Simulation summary

crystal & space group & theory & remark & result \\
\hline
Na$_2$MgSnS$_4$ & #10 & r2SCAN+rVV10 & - & magnetic moment per formula unit 0.00 μB \\
TaMoTe$_4$ & #51 & r2SCAN+rVV10 & - & magnetic moment 0.00 μB/formula unit \\
LaTaO$_4$ & #61 & r2SCANh & - & net moment 0.00 μB/formula unit \\
KGdGeTe$_4$ & #4 & r²SCAN & the magnetic order is undecided & net magnetisation per formula unit 0.00 μ_B \\
Bi2CuTiO6 & P21/c & r2SCAN+U & - & magnetic moment 0.00 μB per formula unit \\
UCu$_5$In & #62 & r²SCAN & - & magnetic moment per formula unit 0.00 μB \\
TlYZrS$_6$ & #44 & r2SCAN+rVV10 & - & net moment per formula unit 0.00 μB \\
MnBr2Cl & Ama2 & HSE12 & another spin order may be lower & net magnetic moment 4.0 μB/formula unit \\
TiP$_2$ & #62 & r2SCAN+rVV10 & - & net moment per formula unit 0.00 μB \\
VCo2 & Immm & BEEF-vdW & another spin order may be lower & magnetic moment 1.57 μB per formula unit \\
AgInGa$_4$Se$_8$ & #1 & r2SCAN+rVV10 & - & total spin moment 0.00 μB/formula unit \\
YPt2Sn & P63/mmc & PBEsol & - & magnetic moment per formula unit 0.00 μB \\
Cd$_3$AsAt$_3$ & #38 & r²SCAN & - & total magnetic moment 0.00 μB per formula unit \\
Ag$_2$FeSe$_2$O$_6$ & #166 & OFR2 & not the ground state & magnetic moment 4.01 μB/formula unit \\
Ca$_2$RuO$_4$ & #64 & PBEsol & - & total magnetic moment 1.16 μB/formula unit \\
rhombohedral SmAlO$_3$ & - & r²SCAN & 4f moments left out & magnetic moment per formula unit 0.00 μB \\
KLi4BaSb3 & P4/mmm & r2SCAN+rVV10 & - & total spin moment 0.00 μB/formula unit \\
C$_4$H$_{24}$Cl$_2$N$_8$NiO$_8$Te$_4$ & #2 & MGGAC & - & net magnetic moment 0.05 μB per formula unit \\
VSb & Cmcm & r²SCAN & - & net magnetisation per formula unit 0.00 μ_B \\
Gd2B3C2 & Cmmm & r²SCAN & - & total magnetic moment 0.00 μB per formula unit \\
Fe$_2$CoB & #82 & PBE & - & magnetic moment 5.30 μB per formula unit \\
LiLu$_2$RuO$_6$ & #12 & HSE06 & another spin order may be lower & total spin moment 3.0 μB/formula unit \\
Ti$_2$TaS$_5$ & #12 & r2SCAN+rVV10 & - & total spin moment per formula unit 0.00 μB \\
Ru$_3$Rh$_4$Co & #38 & LDA & - & magnetic moment 0.00 μB/formula unit \\